Calculated properties

formula & symmetry & case & method & remark & result \\
\hline
Cu$_2$YLaO$_4$ & P$\bar{3}$m1 & 1/1 superlattice & r²SCAN & doubtful & harmonic average of the effective mass of holes over crystal directions 3.000 m_e \\
VCuBaS$_3$ & Cmcm & - & r²SCAN & - & DOS at E$_F$ 0.080 per eV per atom \\
PdScGe & P$\bar{6}$2m & - & r2SCAN+rVV10 & - & E$_{form}$ -0.99 eV per atom \\
C$_{13}$H$_{14}$N$_4$O$_3$S & P$\bar{1}$ & - & r2SCAN+rVV10 & - & electron band mass 3.50 m_e \\
Sn$_2$BeMgSb$_4$ & I$\bar{4}$ & - & r2SCAN+rVV10 & - & modulus of rigidity 24 GPa; Young's modulus (Y) 62 GPa \\
yttrium carbonate (Y$_2$(CO$_3$)$_3$) & I2$_1$3 & N substitutional on O, 24c (0.0, 0.37, 0.27) & r2SCAN with HSE06 band edges & - & ZPL energy for electron capture by the 0 charge state 4.52 eV; Franck–Condon shift for electron capture at charge 0 1.79 eV; ⟨ħω⟩ (e⁻ capture, initial q = 0) 75 meV; lower bound to the Huang-Rhys S factor for electron capture at a centre in charge state 0 23.9; E$_{em}$ (radiative e⁻ capture, initial charge 0) 2.73 eV \\
BaSr2As4 & Fdd2 & holes & r2SCAN with spin–orbit coupling & The undoped crystal's own electrons and holes change the coefficient by 10 μV/K or more up to 10¹⁸ per cm³ at 600 K and up to 10¹⁹ at 900 K, and the second set's often at heavier doping and lower temperature too. Those values, of which some even have their sign reversed, hang on the gap, and on giving electrons and holes the same relaxation time. r2SCAN usually makes a gap too narrow. HSE06 gives these bands a gap of 1.11 eV & highest power factor normalised by the relaxation time at room temperature 12 ×10¹⁰ W/(m K² s); highest power factor normalised by the relaxation time at 600 K 19 ×10¹⁰ W/(m K² s); highest power factor normalised by the relaxation time at 900 K 22 ×10¹⁰ W/(m K² s) \\
In2BiS & R-3m & - & PBEsol & - & average volume per atom 25.8 A^3/atom \\
Al$_3$CuNi$_2$ & P3m1 & - & PBEsol & - & elastic stiffness c33 290.6 GPa; elastic stiffness c44 60.09 GPa; VRH Poisson's ratio 0.319; longitudinal acoustic velocity (polycrystalline average) 6.057 km/s; transverse sound velocity v$_t$ of the polycrystalline aggregate 3.124 km/s; Debye temperature from elastic wave velocities 445.7 K \\
C$_3$HO$_6$Tb & Pnma & - & r2SCAN and r2SCAN+rVV10 & has imaginary modes & highest infrared-active longitudinal optical mode frequency 3145 cm^-1 \\
Ag$_4$YSr$_3$ & P4/mmm & - & r²SCAN & - & mean net atomic charge of Sr from Bader analysis 1.28 e; mean net atomic charge of Y from Bader analysis 1.60 e; mean net atomic charge of Ag from Bader analysis -1.36 e \\
ZnBeGe2N4 & I-4 & Zn on Be's site, in equilibrium with the phases into which the crystal would decompose & r2SCAN with HSE06 band edges & - & ΔE$_f$(q = 0) with the Fermi energy at the VBM 0.23 eV \\
ScFeKS$_3$ & P2$_1$/m & - & r²SCAN & - & electron density-of-states effective mass 9.3 m_e; effective density of states for electrons at room temperature 7.1e+20 cm^-3; energy offset of the next same-spin conduction band 0.07 eV; hole effective mass m$_h$* 4.0 m_e; hole density-of-states effective mass 4.6 m_e; N$_V$ (300 K) 2.5e+20 cm^-3 \\
Li3CuO3 & P42/mnm & at 300 K & r²SCAN & - & third-order force as a percentage of the second-order force for classical thermal displacements 19; percent of heat-carrying phonon scattering due to four-phonon processes 12; coherences' conductivity κ$_C$ as a percentage of total lattice thermal conductivity 12 \\
RhZr$_2$Mg & P4mm & - & HSE06 & - & lowest optical phonon frequency at Γ (imaginary shown as negative) 127.8 cm^-1 \\
LaCsGe$_2$O$_6$ & C2/c & - & r²SCAN & - & mean net atomic charge of Cs from Bader analysis 0.87 e; mean net atomic charge of La from Bader analysis 2.22 e; mean net atomic charge of Ge from Bader analysis 2.46 e; mean net atomic charge of O from Bader analysis -1.34 e \\
Mg$_3$CaSe$_4$ & Cm & [010] axis strained uniaxially by -3.6% & r²SCAN & - & cell length a 15.95 Å; b lattice parameter 4.170 Å; lattice parameter c 7.663 Å; density ρ 3.176 g/cm^3; mean nearest-neighbour distance 2.590 Å; smallest first-neighbour distance of magnesium 2.539 Å \\
FeTiHf$_2$ & Imm2 & - & r²SCAN & - & maximum spin moment within an atomic sphere 1.30 μ_B \\
orthorhombic gallium(III) selenide & Imm2 & at T = 300 K & r2SCAN+rVV10 & - & phonon frequency at which cumulative κ$_{lat}$ reaches 50% of the total 47 cm^-1; phonon frequency at which cumulative κ$_{lat}$ reaches 90% of the total 94 cm^-1 \\
ZrHfMg$_2$N$_4$ & P2/m & p-type transport & HSE06 with spin–orbit coupling & - & absolute Seebeck coefficient S(T = 300 K) at doping level N = 1e+18 cm⁻³ 563 μV/K; absolute Seebeck coefficient S(T = 300 K) at doping level N = 1e+19 cm⁻³ 372 μV/K; absolute Seebeck coefficient S(T = 300 K) at doping level N = 1e+20 cm⁻³ 213 μV/K; absolute Seebeck coefficient S(T = 300 K) at doping level N = 1e+21 cm⁻³ 76 μV/K \\
Pt$_5$Ni$_5$W$_2$ & C2/m & - & r²SCAN & - & mean net atomic charge of W from Bader analysis 1.24 e; mean net atomic charge of Ni from Bader analysis 0.13 e; mean net atomic charge of Pt from Bader analysis -0.62 e \\
RhY$_3$Si$_3$ & C2/m & - & r²SCAN & - & average volume per atom 20.2 A^3/atom \\